Computed values

formula, space group, theory, result
cubic boron antimonide, -, PET-OMAD-S (machine-learned potential), unit cell volume (Z = 4) 142.5 Å³
K₃NdAc₂Se₆, C2/m, r²SCAN+rVV10, unit cell volume (Z = 2) 787.4 Å³
ordered Ga₀.₈Al₀.₂N, I-4m2, r2SCAN meta-GGA, unit cell volume (20 atoms) 223.6 Å³; volume per atom 11.18 Å³
In₂SnO₅, Cmcm, r2SCAN meta-GGA, unit cell volume (32 atoms) 452.6 Å³; volume per atom 14.14 Å³
HgBa2CoO4, P4/mmm, MACE-MPA-0 (machine-learned potential), unit cell volume (Z = 1) 150.6 Å³
Mg₂CdZnSe₄, Cm, GGA-PBEsol, unit cell volume 411.1 Å³; number of formula units Z 2
NH₃OF₄, R3, r²SCAN+rVV10, unit cell volume (hexagonal axes) 388.0 Å³; number of atoms in the cell 27
Li₂HfWO₆, C2, MACE-MPA-0 (machine-learned potential), unit cell volume 257.2 Å³; number of formula units Z 2
NiNb₄, C2/m, GGA-PBEsol, unit cell volume 160.7 Å³; number of atoms in the cell 10
NaAgC₂, P4/mmm, r2SCAN meta-GGA, unit cell volume (4 atoms) 73.09 Å³; volume per atom 18.27 Å³
LiTlCl₂, Cmcm, HSE06 hybrid DFT, unit cell volume 422.8 Å³; number of atoms in the cell 16; volume per atom 26.42 Å³
h-scandium nitride, -, GGA-PBEsol, unit cell volume 52.53 Å³; number of formula units Z 2; volume per atom 13.13 Å³